CuAu-type NiPt, dilute solid solution of silicon by r²SCAN (remark: it replaces Ni) → E_sol at the solubility limit 0.45 eV, ΔV on adding the solute 2.2 Å³ per solute atom
L21 Co2FeAl, dilute solid solution of sulfur by r²SCAN (remark: it replaces Al) → E_sol at the solubility limit 1.49 eV, ΔV on adding the solute 0.4 Å³ per solute atom
Ni3B [No. 62], dilute N(B) by r²SCAN → E_sol at the solubility limit 2.63 eV, ΔV on adding the solute 0.2 Å³ per solute atom
LaB2C2 [No. 127], dilute solid solution of antimony by r²SCAN (remark: it replaces La) → E_sol at the solubility limit 5.26 eV, ΔV on adding the solute 2.4 Å³ per solute atom
Cu2MnAl Heusler alloy, dilute solid solution of yttrium by r²SCAN (remark: it replaces Mn) → E_sol at the solubility limit 2.22 eV, ΔV on adding the solute 16.0 Å³ per solute atom
Heusler Co2MnSi, dilute solid solution of calcium by r²SCAN (remark: it replaces Mn) → E_sol at the solubility limit 2.60 eV, ΔV on adding the solute 8.4 Å³ per solute atom, impurity moment μ_imp -0.1 μB
Ti4CN3 [No. 221], dilute solid solution of cobalt by r²SCAN (remark: it replaces Ti) → E_sol at the solubility limit 1.71 eV, ΔV on adding the solute -0.4 Å³ per solute atom, impurity moment μ_imp 2.0 μB
TbRhZn [No. 62], dilute solid solution of phosphorus by r²SCAN (remark: it replaces Rh) → E_sol at the solubility limit 0.93 eV, ΔV on adding the solute 1.3 Å³ per solute atom